DFT results

Compound & Space group & Method & Effective density of valence states at 300 K [per cm³] & Distance to the next valence band of its spin [eV] & Distance to the valence top of the other spin [eV] \\
\hline
MnSnTeO6 & P321 & r2SCAN+U & 3.1e+20 & 0.03 & 0.21 \\
Mg2GaCrN4 & Pmn21 & DFT-r2SCAN & 3.3e+20 & 0.00 & 1.54 \\
Gd3U2O10 & Cm & r2SCAN+U & 1.3e+21 & 1.01 & 0.91 \\
francium silver plutonium sulfide (FrAgPuS3) & Cmcm & r2SCAN+rVV10 & 6.3e+19 & 0.22 & 0.42 \\
strontium neptunium bromide (SrNpBr6) & R-3 & r2SCAN+rVV10 & 2.6e+20 & 0.00 & 0.57 \\
Ra2CmRuO6 & Fm-3m & DFT-r2SCAN & 6.5e+19 & 0.00 & 0.27 \\
barium strontium chromium oxide (Ba2SrCr2O8) & P1 & r2SCAN+U & 3.1e+20 & 0.07 & 2.38 \\
BaCCuF2O3 & P6_3/m & DFT-r2SCAN & 5.2e+20 & 0.00 & 0.48 \\
Mn(SO4)2·2H2O & P-1 & r2SCAN+U+rVV10 & 5.6e+20 & 0.00 & 0.07 \\
copper nickel fluoride (CuNiF6) & R-3 & r2SCAN+U & 1.1e+21 & 0.00 & 0.12 \\
EuCl3·6H2O & P2/c & r2SCAN+rVV10 & 7.8e+20 & 0.00 & 0.09 \\
manganese chromium oxide (Mn3CrO8) & P6_3mc & r2SCAN+U & 4.9e+20 & 0.00 & 0.98 \\
NaAmNb4O12 & I4/mmm & DFT-r2SCAN & 4e+20 & 0.00 & 1.11 \\
actinium nickel technetium oxide (AcNiTcO6) & P312 & r2SCAN+U & 1.5e+20 & 0.00 & 0.50 \\
MgCr2O2(PO4)2 & P-1 & r2SCAN+U & 3.4e+20 & 0.03 & 0.75 \\
Li6CrO5Br & I-4m2 & r2SCAN+U & 9.4e+20 & 1.49 & 1.57 \\